First-principles data

Formula  Symmetry  Theory  Result
zinc-blende BP  F-43m  GFN1-xTB (tight binding)  unit cell volume 95.75 Å³; number of atoms in the cell 8
BN  Fmm2  r2SCAN+rVV10  unit cell volume 71.07 Å³; number of formula units Z 4
FeAu12In3  P4/mmm  MACE-MPA-0 (machine-learned potential)  unit cell volume 294.3 Å³; number of atoms in the cell 16
Li3Pd2Be13  P-6m2  r2SCAN meta-GGA  conventional cell volume (18 atoms) 173.0 Å³
K2Mg3GeP4  C222  r2SCAN meta-GGA  conventional cell volume 493.9 Å³; number of atoms in the cell 20
YAlSc8N10  Cmmm  GGA-PBEsol  volume of the unit cell (Z = 2) 452.0 Å³; volume per atom 11.30 Å³
CoB2  P63/mmc  r2SCAN+SOC  unit-cell volume (Z = 2) 45.87 Å³
Pb3Zn2SeTe4  R3m  PET-OMAD-S (machine-learned potential)  unit cell volume (hexagonal axes, Z = 3) 1062 Å³
CoNi3Si8  Cmmm  GGA-PBEsol  unit-cell volume (24 atoms) 306.9 Å³
NiMnN2  R-3m  r2SCAN meta-GGA  unit cell volume (hexagonal axes) 119.2 Å³; number of atoms in the cell 12; volume per atom 9.930 Å³
YAuO2  R-3m  DFT-LDA  volume of the unit cell (hexagonal axes) 188.4 Å³; number of atoms in the cell 12; volume per atom 15.70 Å³
Sr2Pd4As3Sb  P-4m2  GGA-PBEsol  volume of the conventional unit cell (10 atoms) 202.5 Å³; volume per atom 20.25 Å³
Pd2IrSb  F-43m  r2SCAN meta-GGA  unit cell volume (16 atoms) 255.8 Å³
NiCu  P63/mmc  GGA-PBEsol  unit cell volume 43.00 Å³; number of formula units Z 2
HfRu2Si2  I4/mmm  TM  volume of the unit cell 151.7 Å³; number of atoms in the cell 10
TlCaReO5  Cmcm  r2SCAN meta-GGA  volume of the unit cell (Z = 4) 516.8 Å³
CuVSiO4  Cmcm  PBE+U  unit cell volume 296.5 Å³; number of atoms in the cell 28
Sc3Ta2N3O4  I-4m2  MACE-MPA-0 (machine-learned potential)  cell volume V 299.8 Å³; number of atoms in the cell 24; volume per atom 12.49 Å³
Li2TeI4Br2  C2  r2SCAN+D3(BJ)  conventional cell volume 595.0 Å³; number of formula units Z 2; volume per atom 33.06 Å³
Hf2NbCN2  P-3m1  GGA-PBE  unit-cell volume 69.90 Å³; number of atoms in the cell 6
LiBeP  P4/nmm  LAK  unit cell volume (6 atoms) 78.66 Å³
Zr3Al  Pm-3m  GGA-PBE  unit cell volume 83.94 Å³; number of atoms in the cell 4; volume per atom 20.99 Å³
Y2NbB4N  P63/mmc  r2SCAN meta-GGA  volume of the unit cell (Z = 2) 182.6 Å³
LiTa(BO3)2  R-3  r2SCAN meta-GGA  cell volume (hexagonal axes, Z = 3) 295.5 Å³